{"formula": "cotunnite (PbCl2)", "xc": "rVV10", "conventional cell volume [Å³]": 319.7, "number of formula units Z": 4, "volume per atom [Å³]": 26.64}
{"formula": "RuCu4Au4", "sg": "I4/mmm, No. 139", "xc": "SevenNet-l3i5 (machine-learned potential)", "remark": "doubtful: it relaxed to a cell whose proportions differ from the given one's by over 8%", "cell volume [Å³]": 271.0, "number of atoms in the cell": 18, "volume per atom [Å³]": 15.05}
{"formula": "YCuSe2", "sg": "P2/m, No. 10", "xc": "vdW-DF3-opt2", "unit cell volume [Å³]": 180.8, "number of formula units Z": 2}
{"formula": "BaAu2Si", "sg": "P63/mmc, No. 194", "xc": "HISS", "unit-cell volume [Å³]": 198.6, "number of atoms in the cell": 8}
{"formula": "La2PbGe2", "sg": "P4/mbm, No. 127", "xc": "GGA-PBEsol", "cell volume V [Å³]": 261.8, "number of formula units Z": 2}
{"formula": "LiCaPO4", "sg": "I-4", "xc": "r²SCAN", "unit cell volume (14 atoms) [Å³]": 159.5}
{"formula": "Li2CoMn3O8", "sg": "R-3m", "xc": "SevenNet-l3i5 (machine-learned potential)", "unit-cell volume (hexagonal axes, Z = 3) [Å³]": 427.4, "volume per atom [Å³]": 10.18}
{"formula": "Mn3FeB4", "sg": "Pm, No. 6", "xc": "HSE", "remark": "doubtful", "unit cell volume [Å³]": 71.62, "number of formula units Z": 1}
{"formula": "CuZr2MoN4", "sg": "P-6m2", "xc": "r²SCAN", "volume of the unit cell [Å³]": 98.40, "number of formula units Z": 1}
{"formula": "NbTiMo2", "sg": "Fm-3m, No. 225", "xc": "GGA-PBEsol", "conventional cell volume [Å³]": 252.5, "number of formula units Z": 4}
{"formula": "NaBiO3", "sg": "R-3c, No. 167", "xc": "AM05", "unit cell volume (hexagonal axes) [Å³]": 421.5, "number of formula units Z": 6}
{"formula": "Zr3NiC", "sg": "Cmcm, No. 63", "xc": "r²SCAN", "unit cell volume (20 atoms) [Å³]": 335.0}